Formula	Space group	Theory	Result
AuBrF2	C2/m, monoclinic	r2SCAN+rVV10	conventional cell volume 311.0 Å³; number of formula units Z 4; volume per atom 19.44 Å³
inverse Heusler Fe2CoGa	-	DFT-PBEsol	volume of the unit cell 179.4 Å³; number of atoms in the cell 16
Ba2LuZrO6	C2/m	DFT-r2SCAN	volume of the unit cell 307.3 Å³; number of atoms in the cell 20; volume per atom 15.36 Å³
Na2SrCoO4	I-4, tetragonal	PET-OMat-S+D3(BJ) (machine-learned potential)	unit cell volume (16 atoms) 211.8 Å³
anti-ThCr2Si2-type Gd2BiO2	-	HSE12	cell volume (10 atoms) 208.9 Å³; volume per atom 20.89 Å³
Sn4C	I41/a, tetragonal	DFT-r2SCAN	cell volume V (Z = 4) 527.4 Å³
WCo4Ir4	Cm, monoclinic	DFT-PBEsol	cell volume V (Z = 2) 225.4 Å³
LiYCu4	F-43m	DFT-PBEsol	unit-cell volume 350.2 Å³; number of atoms in the cell 24
Li2TiO3	Immm	MACE-MPA-0 (machine-learned potential)	conventional cell volume 107.0 Å³; number of formula units Z 2
SrNiAu2	R3m, rhombohedral	N12	unit cell volume (hexagonal axes) 262.9 Å³; number of formula units Z 3
Sr2GaNbO6	Fm-3m, cubic	vdW-DF2	unit-cell volume (40 atoms) 529.4 Å³
LiPa3O8	Pm-3m, cubic	DFT-HSE06	cell volume V 148.3 Å³; number of formula units Z 1; volume per atom 12.36 Å³